First-principles data

crystal & space group & case & functional & remark & result \\
\hline
CoNiInSb & Pmma & +1.5% biaxial strain in the (100) plane & MACE-MPA-0 (machine-learned potential) & - & volume 17.7 Å³/atom \\
C3H9Cl2CuNO2 & P21/c & - & r2SCAN+rVV10 shifted to the HSE06 gap & - & onset of direct absorption at 1 per μm 3.67 eV; computed onset above band gap 0.26 eV; onset of direct absorption at 10 per μm 4.47 eV; direct absorption at 589 nm 0.00 per μm; efficiency of an ideal solar cell 0.5 μm thick by direct absorption 0.7 % \\
RhMgKF6 & Imma & - & r²SCAN & - & field gradient Vzz (K) 0.76 ×10²¹ V/m²; field gradient's asymmetry (K) 0.89; quadrupole coupling size (K) 1.11 MHz; highest NQR line (K) 0.622 MHz; field gradient Vzz (Mg) -1.86 ×10²¹ V/m²; field gradient's asymmetry (Mg) 0.02 \\
WIn2O6 & P212121 & - & r2SCAN shifted to the HSE06 gap & - & onset of direct absorption at 1 per μm 4.32 eV; computed onset above band gap 0.14 eV; onset of direct absorption at 10 per μm 4.63 eV; direct absorption at 589 nm 0.00 per μm; efficiency of an ideal solar cell 0.5 μm thick by direct absorption 0.0 % \\
OsCaK2O6 & Fm-3m & neutral O vacancy & r2SCAN+U & - & change of the net moment by a vacancy 1.95 μB \\
MnTl5Br8 & C2 & - & r2SCAN+U+rVV10 & - & mean Bader charge (Tl) 0.73 e; mean Bader charge (Mn) 1.35 e; mean Bader charge (Br) -0.62 e \\
CdTi3N2 & P63/mmc & - & r²SCAN & - & density 6.19 g/cm³; energy above competing phases 20 meV/atom; cohesive energy 5.50 eV/atom; states at Fermi level 0.29 per eV per atom \\
(010) AlGaMn4 surface & P-1 & top layer a half layer of Al, then Mn & r²SCAN & - & surface energy 1.81 J/m2 \\
Sc3LaS6 & P21/m & mobile electrons & HSE06 + spin-orbit coupling & - & Seebeck coefficient at 300 K (doping 1e+18 per cm³) -453 μV/K; Seebeck coefficient at 300 K (doping 1e+19 per cm³) -259 μV/K; Seebeck coefficient at 300 K (doping 1e+20 per cm³) -95 μV/K; Seebeck coefficient at 300 K (doping 1e+21 per cm³) -14 μV/K \\
AuScO2 & P63/mmc & - & r²SCAN & - & bulk over shear modulus 3.40; longitudinal sound speed 5.03 km/s; transverse sound speed 2.31 km/s; mean sound speed 2.61 km/s; Debye temperature 324 K; minimum lattice thermal conductivity 0.93 W/(m K) \\
lead(001)/lanthanum phosphate (010) stack & - & - & r2SCAN+rVV10 & this method failed a lab check: a work of adhesion's change between two substrates & work of separation 0.34 J/m²; work of adhesion (at most twice the metal's surface energy) 0.34 J/m²; contact angle 106 degrees \\
dmitryivanovite (Al2CaO4) & - & (010) slab & r²SCAN & - & surface energy 1.54 J/m2 \\